rev-vdW-DF2 predicts that TiBr2I2 [Cmmm] has a conventional cell volume of 319.6 Å³ and a number of formula units Z of 2.
GGA-PBEsol predicts that GeP$_2$Te$_4$ [I-4m2] has a conventional cell volume (14 atoms) of 355.8 Å³.
GGA-PBEsol gives C$_5$SnN$_8$ [I-4] a volume of the unit cell of 244.5 Å³, a number of atoms in the cell of 28 and a volume per atom of 8.732 Å³.
GGA-PBEsol predicts that In$_3$AuP$_2$Te$_2$ [P-4m2] has a unit-cell volume of 231.0 Å³ and a number of formula units Z of 1.
r²SCAN predicts that NaYSe$_2$ [P-3m1] has a conventional cell volume (4 atoms) of 103.9 Å³ and a volume per atom of 25.97 Å³.
HSE gives SrCs$_2$Se$_2$O$_8$ [R-3m] a unit cell volume (hexagonal axes) of 714.1 Å³ and a number of atoms in the cell of 39.
vdW-DF gives NbYSe$_4$ [I4$_1$/a] a cell volume V (24 atoms) of 682.5 Å³.
HSE gives PbHg2Zn2Se5 [I-4m2] a volume of the conventional unit cell of 570.3 Å³ and a number of atoms in the cell of 20.
MACE-MPA-0 (machine-learned potential) gives lead tetragermanate [C2] a volume of the conventional unit cell of 371.0 Å³ and a number of formula units Z of 2.
PET-MAD-S 1.6 (machine-learned potential) gives SnPbTl$_2$I$_6$ [P4/mmm] a unit cell volume of 479.3 Å³, a number of formula units Z of 1 and a volume per atom of 47.93 Å³.
r²SCAN predicts that Al$_2$RhTi [P4/mmm] has a cell volume (Z = 1) of 58.87 Å³ and a volume per atom of 14.72 Å³.
GGA-PBEsol predicts that Hf$_3$GeO$_8$ [P-4m2] has a unit cell volume (12 atoms) of 127.6 Å³.
vdW-DF-cx predicts that Ba$_6$N$_2$AsP [Fm-3m] has a unit cell volume of 1220 Å³ and a number of atoms in the cell of 40.
GGA-PBEsol gives In2B3NAs4 [R3m] a unit-cell volume (hexagonal axes, 30 atoms) of 476.1 Å³.
r²SCAN gives LaO2 [I41/amd] a volume of the unit cell of 247.8 Å³ and a number of atoms in the cell of 12.
r²SCAN predicts that Zn$_2$CdO$_3$ [Imm2] has a cell volume (12 atoms) of 157.2 Å³.